DFT results

| compound | space group | system | theory | remark | result |
|---|---|---|---|---|---|
| CaLa2Ir | R-3m, #166 | - | HSE06 | - | lowest optical phonon frequency at Γ (imaginary shown as negative) 45.34 cm⁻¹ |
| HfWCu4 | F-43m, #216 | - | HSE06 | doubtful | lowest optical phonon frequency at Γ (imaginary shown as negative) 105.0 cm⁻¹ |
| BaCaAs2 | P-6m2 | +1% uniaxial strain along [1-100] | SG4 | - | lowest optical phonon frequency at Γ (imaginary shown as negative) 92.38 cm⁻¹ |
| P2Te5 | C2/m, #12 | - | rVV10 | - | lowest optical phonon frequency at Γ (imaginary shown as negative) 42.77 cm⁻¹ |
| HfMoSi2C4 | P3m1, #156 | - | PET-OMat-S (machine-learned potential) | - | lowest optical phonon frequency at Γ (imaginary shown as negative) 56.85 cm⁻¹ |
| Ba2AgAs | R-3m | - | PET-OMat-S+D3(BJ) (machine-learned potential) | - | lowest optical phonon frequency at Γ (imaginary shown as negative) 58.32 cm⁻¹; average lattice thermal conductivity at 300 K 1.102 W/(m·K); lattice contribution to the thermal conductivity normal to the c axis at 300 K 1.168 W/(m·K); c-axis κ_lat at 300 K 0.970 W/(m·K); average lattice thermal conductivity of the isotopically pure crystal at 300 K 1.104 W/(m·K) |
| Ca2PtAuP2 | P-6m2 | +4.5% biaxial strain in the (001) plane, other dimensions held | r²SCAN | - | lowest optical phonon frequency at Γ (imaginary shown as negative) 39.28 cm⁻¹ |
| Sr2Al2O5 | P4/mmm, #123 | - | rigid-ion Morse (force field) | - | lowest optical phonon frequency at Γ (imaginary shown as negative) 129.7 cm⁻¹ |
| RbBiSTe | R3m, #160 | - | PBEsol | - | lowest optical phonon frequency at Γ (imaginary shown as negative) 54.61 cm⁻¹; average high-frequency dielectric constant 9.841; mean long-wavelength refractive index 3.137 |
| Rb2WF4Cl2 | C2/m, #12 | - | PET-MAD-S 1.6 (machine-learned potential) | - | lowest optical phonon frequency at Γ (imaginary shown as negative) -65.98 cm⁻¹ |
| La2Ge2Se | R-3m, #166 | - | PBEsol | - | lowest optical phonon frequency at Γ (imaginary shown as negative) 94.33 cm⁻¹ |
| SrCuGe | P63/mmc, #194 | (11-20) plane strained biaxially by +1.6%, remaining dimensions unchanged | PET-MAD-S 1.6 (machine-learned potential) | - | lowest optical phonon frequency at Γ (imaginary shown as negative) 66.85 cm⁻¹ |